First-principles data

* tetragonal Cu2Bi2O2SeS (#99): r²SCAN (remark: signs depend on the cell's orientation) r33 Pockels coefficient 4.65 pm/V, r13 Pockels coefficient 1.84 pm/V, r51 Pockels coefficient 1.11 pm/V
* tetragonal Mo3Y2O12 (#113): r²SCAN (remark: signs depend on the cell's orientation) r63 Pockels coefficient -2.69 pm/V, r41 Pockels coefficient -2.63 pm/V
* ZnAlBS4 (I-4): r²SCAN (remark: signs depend on the cell's orientation) r41 Pockels coefficient 1.60 pm/V, r63 Pockels coefficient 0.83 pm/V, r51 Pockels coefficient 0.19 pm/V, r13 Pockels coefficient -0.01 pm/V
* monoclinic Sn3SrSe4 (#6): r2SCAN and r2SCAN+rVV10 (remark: signs depend on the cell's orientation) r33 Pockels coefficient 11.3 pm/V, r11 Pockels coefficient -6.02 pm/V, r62 Pockels coefficient -4.36 pm/V, r53 Pockels coefficient -3.84 pm/V, r31 Pockels coefficient -3.59 pm/V, r21 Pockels coefficient -2.76 pm/V
* Mg5Te4S (I-4m2): r2SCAN and r2SCAN+rVV10 (remark: signs depend on the cell's orientation) r13 Pockels coefficient 0.83 pm/V, r51 Pockels coefficient 0.73 pm/V
* tetragonal RhSbO4 (#109): r²SCAN (remark: signs depend on the cell's orientation) r33 Pockels coefficient 5.18 pm/V, r13 Pockels coefficient 2.93 pm/V, r51 Pockels coefficient 2.92 pm/V
* c-Hf3N4: r²SCAN (remark: signs depend on the cell's orientation) r41 Pockels coefficient 0.91 pm/V
* Rb3SmP2S8 (P21): r2SCAN and r2SCAN+rVV10 (remark: signs depend on the cell's orientation) r32 Pockels coefficient -0.61 pm/V, r22 Pockels coefficient 0.37 pm/V, r52 Pockels coefficient 0.20 pm/V, r63 Pockels coefficient 0.11 pm/V, r12 Pockels coefficient -0.09 pm/V, r61 Pockels coefficient -0.08 pm/V
* wurtsalt ZnZrN2 (P3m1): r²SCAN (remark: signs depend on the cell's orientation) r22 Pockels coefficient 2.23 pm/V, r51 Pockels coefficient 1.73 pm/V, r13 Pockels coefficient -0.72 pm/V, r33 Pockels coefficient 0.41 pm/V
* monoclinic ZrTe5 (#8): r2SCAN and r2SCAN+rVV10 (remark: signs depend on the cell's orientation) r33 Pockels coefficient 1.48 pm/V, r13 Pockels coefficient 0.96 pm/V, r23 Pockels coefficient 0.95 pm/V, r31 Pockels coefficient 0.07 pm/V
* tetragonal Ag5LaF8 (#119): r²SCAN (remark: signs depend on the cell's orientation) r13 Pockels coefficient 0.47 pm/V, r51 Pockels coefficient 0.28 pm/V
* monoclinic Nb2CaF12 (#5): r2SCAN and r2SCAN+rVV10 (remark: signs depend on the cell's orientation) r43 Pockels coefficient 0.06 pm/V, r63 Pockels coefficient -0.03 pm/V
* GaPO4 (C2221): r²SCAN (remark: signs depend on the cell's orientation) r63 Pockels coefficient 1.00 pm/V, r52 Pockels coefficient 0.84 pm/V, r41 Pockels coefficient 0.63 pm/V
* orthorhombic ZnCa2Sb2 (#36): r2SCAN and r2SCAN+rVV10 (remark: signs depend on the cell's orientation) r33 Pockels coefficient 4.83 pm/V, r13 Pockels coefficient 2.03 pm/V, r51 Pockels coefficient 1.00 pm/V, r23 Pockels coefficient 0.55 pm/V, r42 Pockels coefficient -0.36 pm/V